Calculations on glassy 52.6SiO2·33.1GeO2·7.4Al2O3·6.9B2O3 with r2SCAN+rVV10 (remark: a learned potential made the glass) yield a density of 2.76 g/cm³.
With r2SCAN+rVV10, we obtain for Sn2KBr5 in #140 a density of 4.56 g/cm³, an energy above competing phases of -15 meV/atom and a cohesive energy of 3.05 eV/atom.
Calculations on TeS2 in #40 (no spin) with r2SCAN+rVV10 yield a density of 3.55 g/cm³ and a cohesive energy of 2.81 eV/atom.
With hybrid DFT (HSE06), we obtain for Ca3V12O29(BO3) in P1 a density of 3.17 g/cm³.
Calculations on Al4Zn4MgCaGe4 in #164 with DFT (r2SCAN) yield a density of 4.36 g/cm³, an energy above competing phases of 27 meV/atom, a cohesive energy of 3.02 eV/atom and a states at Fermi level of 0.14 per eV per atom.
Calculations on RuIn31Sb32 in P-43m with r2SCAN+rVV10 yield a density of 5.71 g/cm³, an energy above competing phases of 37 meV/atom, a cohesive energy of 2.95 eV/atom and a states at Fermi level of 0.06 per eV per atom.
With DFT (r2SCAN), we obtain for Cr3Si-type PtMo3 a density of 12.95 g/cm³, an energy above competing phases of 70 meV/atom, a cohesive energy of 5.75 eV/atom and a states at Fermi level of 0.94 per eV per atom.
With r2SCAN+rVV10, we obtain for K3Ag3Bi2 in R-3m a density of 5.75 g/cm³, an energy above competing phases of 6 meV/atom and a cohesive energy of 2.48 eV/atom.
With DFT (r2SCAN), we obtain for Al10Ba7 in #166 a density of 3.91 g/cm³, an energy above competing phases of -8 meV/atom, a cohesive energy of 3.25 eV/atom and a states at Fermi level of 0.30 per eV per atom.
With r2SCAN+rVV10, we obtain for CoSb2Te5 in #2 a density of 6.56 g/cm³, an energy above competing phases of 31 meV/atom, a cohesive energy of 3.01 eV/atom and a states at Fermi level of 0.22 per eV per atom.
Calculations on Ca2La2Mg3 in Cmmm with DFT (r2SCAN) yield a density of 2.99 g/cm³.
Calculations on glassy Ge20Sb24Te26Se30 with r2SCAN+rVV10 (remark: a learned potential made the glass) yield a density of 5.296 g/cm³, a Young's modulus of 21.972 GPa, a mean coordination of 2.717, a mean bond length of 2.662 Å and a formation energy of -0.070 eV/atom.
With DFT (r2SCAN), we obtain for AlLaSrO4 in #137 a density of 5.92 g/cm³, an energy above competing phases of -15 meV/atom and a cohesive energy of 6.40 eV/atom. Experiment gives AlLaSrO4 (tetragonal, I4/mmm) a density of 5.93 g/cm³.
Calculations on CdS in #44 with r2SCAN+rVV10 yield a density of 4.37 g/cm³, an energy above competing phases of 103 meV/atom and a cohesive energy of 2.89 eV/atom. Experiment gives CdS (P63mc) a cohesive energy of 538 kJ/mol (heats of formation). Experiment gives CdS (phase not stated) a density of 4.82 g/cm³ (single crystal, hexagonal, class 6mm).
Calculations on TiRa2O4 in #14 with DFT (r2SCAN) yield a density of 7.05 g/cm³, an energy above competing phases of -49 meV/atom and a cohesive energy of 5.90 eV/atom.
Calculations on ordered KTa0.5Nb0.5O3 in #160 (2 + 2 superlattice) with hybrid DFT (HSE06) yield a density of 5.815 g/cm³, a mean distance to the nearest neighbour of 2.081 Å, a lattice constant a of 5.650 Å, a lattice constant c of 27.77 Å, a mean distance from Nb to its 6 nearest neighbours of 2.002 Å and a mean distance from Ta to its 6 nearest neighbours of 2.004 Å.
With r2SCAN+rVV10, we obtain for glassy 57.1SiO2·33CaO·9.9Al2O3 (remark: a learned potential made the glass) a density of 2.676 g/cm³, a Young's modulus of 75.568 GPa, a mean coordination of the cations of 4.714, a mean bond length of 1.960 Å and a formation energy of -3.157 eV/atom.
Calculations on spinel Ga2ZnO4 (no spin) with DFT (r2SCAN) yield a density of 6.18 g/cm³ and a cohesive energy of 4.66 eV/atom. Experimentally, Ga2ZnO4 (spinel, Fd-3m) has a density of 6.08 g/cm³ (X-ray density).
Calculations on SnGe2O5 in #147 with r2SCAN+rVV10 yield a density of 5.66 g/cm³, an energy above competing phases of 38 meV/atom and a cohesive energy of 4.99 eV/atom.
Calculations on ZnAg2F4 in #82 with DFT (r2SCAN) yield a density of 4.154 g/cm³, a mean distance to the nearest neighbour of 2.020 Å, a lattice constant a of 5.087 Å, a lattice constant c of 11.03 Å and a mean distance from the F site to its 3 nearest neighbours of 2.182 Å.
Calculations on BiPd in #194 (no spin) with r2SCAN+rVV10 yield a density of 11.10 g/cm³, a cohesive energy of 3.60 eV/atom and a states at Fermi level of 0.337 per eV per atom. Experimentally, BiPd (sobolevskite, P63/mmc) has a density of 11.88 g/cm³ (X-ray density).
With DFT (r2SCAN), we obtain for La2Pd3Pb5 in Cmc21 a density of 10.83 g/cm³, an energy above competing phases of -5 meV/atom, a cohesive energy of 4.04 eV/atom and a states at Fermi level of 0.46 per eV per atom.
Calculations on RuMnSr3O7 in #107 with r2SCAN+U yield a density of 5.70 g/cm³.
With DFT (r2SCAN), we obtain for Ga4Ca in #12 a density of 5.34 g/cm³.
Calculations on glassy 52SnO2·32ZnO·16WO3 with r2SCAN+rVV10 (remark: a learned potential made the glass) yield a density of 6.29 g/cm³.
With DFT (r2SCAN), we obtain for melt-quenched amorphous Ca70Zr20Mg5P5 (remark: a learned potential made the glass; the alloy has partly unmixed) a density of 2.24 g/cm³.
Calculations on Zn2LiBS4 in #121 with DFT (r2SCAN) yield a density of 3.32 g/cm³, an energy above competing phases of 11 meV/atom and a cohesive energy of 3.76 eV/atom.
With r2SCAN+rVV10, we obtain for NbPTe3Se in #3 a density of 6.33 g/cm³, an energy above competing phases of 78 meV/atom, a cohesive energy of 3.79 eV/atom and a states at Fermi level of 0.25 per eV per atom.
Calculations on WTi in #65 with DFT (r2SCAN) yield a density of 12.02 g/cm³, an energy above competing phases of 68 meV/atom and a cohesive energy of 6.31 eV/atom.
With r2SCAN+rVV10, we obtain for amorphous Sb38Ge29Se33 (remark: a learned potential made the glass) a density of 5.329 g/cm³, a Young's modulus of 29.734 GPa, a mean coordination of 3.037, a mean bond length of 2.633 Å and a formation energy of -0.018 eV/atom.
With r2SCAN+rVV10, we obtain for AlScCO in #186 a density of 3.59 g/cm³, an energy above competing phases of -37 meV/atom and a cohesive energy of 6.59 eV/atom.
With DFT (r2SCAN), we obtain for Zn4AuSr2Si3 in #115 a density of 6.17 g/cm³.